Computed values

Calculations on La4SbTeS2 [Imma] with r²SCAN+rVV10 yield an occupied Sb 5p band center relative to the Fermi level of -2.31 eV, a Te 5s PDOS per atom integrated over occupied states of 1.6, an occupied Te 5s band center relative to the Fermi level of -11.97 eV, a Te 5p PDOS per atom integrated over occupied states of 4.4, an occupied Te 5p band center relative to the Fermi level of -3.68 eV and a S 3p PDOS per atom integrated over occupied states of 4.5.

Calculations on BaSrHfS4 [I4mm] with r²SCAN+rVV10 (remark: has imaginary modes; without LO-TO splitting) yield a top zone-centre optical mode of 386 1/cm.